First-principles data

- bilayer BaPSe3: r²SCAN+rVV10 normal stiffness per unit area 61.9 GPa/nm, shear-mode force constant per unit area 9.6 GPa/nm, vertical separation Δz from the lower layer's top atom to the upper layer's bottom atom 3.129 Å